Computed values

1. a-Hf18.18Si18.18O45.45N18.18, C on the O site (CO): HSE06 (remark: this method missed its lab check in oxides; a learned potential made the glass) 1σ site-to-site variation in the vertical trap level above E_V, charge state change -2 to -1 0.25 eV
2. a-Hf12.5Al25O62.5, In on the Al site (InAl): HSE06 (remark: this method missed its lab check; a learned potential made the glass) 1σ site-to-site variation in the vertical trap level above E_V, charge state change -1 to 0 0.46 eV, 1σ site-to-site variation in the vertical trap level above E_V, charge state change -1 to -2 0.47 eV, 1σ site-to-site variation in the vertical trap level above E_V, charge state change -2 to -1 0.39 eV
3. amorphous HfSiO4, B on Si's site: HSE06 (remark: this method missed its lab check; a learned potential made the glass; only 3 of 6 sites gave a value) 1σ site-to-site variation in the vertical trap level above E_V, charge state change -1 to 0 0.21 eV
4. a-Al50N50, vanadium on the Al site: HSE06 (remark: this method missed its lab check in oxides; a learned potential made the glass; only 2 of 6 sites gave a value) 1σ site-to-site variation in the vertical trap level above E_V, charge state change +1 to +2 0.10 eV, 1σ site-to-site variation in the vertical trap level above E_V, charge state change 0 to -1 0.39 eV
5. a-Si42.86N57.14, Hf on the Si site (HfSi): HSE06 (remark: this method missed its lab check in oxides; a learned potential made the glass; only 3 of 6 sites gave a value) 1σ site-to-site variation in the vertical trap level above E_V, charge state change +1 to 0 0.23 eV
6. a-Y40O60, Mo on the Y site (MoY): HSE06 (remark: this method missed its lab check; a learned potential made the glass) 1σ site-to-site variation in the vertical trap level above E_V, charge state change +3 to +2 0.34 eV, 1σ site-to-site variation in the vertical trap level above E_V, charge state change +2 to +3 0.18 eV, 1σ site-to-site variation in the vertical trap level above E_V, charge state change +2 to +1 0.32 eV, 1σ site-to-site variation in the vertical trap level above E_V, charge state change +1 to +2 0.15 eV, 1σ site-to-site variation in the vertical trap level above E_V, charge state change +1 to 0 0.19 eV, 1σ site-to-site variation in the vertical trap level above E_V, charge state change 0 to +1 0.24 eV
7. a-La40O60, O self-interstitial (O_i): HSE06 (remark: this method missed its lab check; a learned potential made the glass; only 2 of 4 sites gave a value) 1σ site-to-site variation in the vertical trap level above E_V, charge state change -2 to -1 0.01 eV
8. a-Si33.33O66.67, holes trapped by the film itself: HSE06 (remark: this method missed its lab check; a learned potential made the glass; HSE06 spreads holes too much in silica) 1σ site-to-site variation in the vertical trap level above E_V, charge state change +1 to 0 0.39 eV